Simulation summary

Ga4BaO7 (space group P6_3/m), carriers: electrons by HSE06 -> HSE06 conduction-band effective mass in the light-mass direction 0.32 m₀, maximum eigenvalue of the electron effective mass tensor at the HSE06 level 0.35 m₀, assured DOS mass md* for electrons from HSE06 0.32 m₀, HSE06 conduction-band complexity factor 1, assured n-type complexity factor calculated with the HSE06 hybrid functional 1, minimum vertical separation between the two lowest conduction bands near the CBM (HSE06) 0.98 eV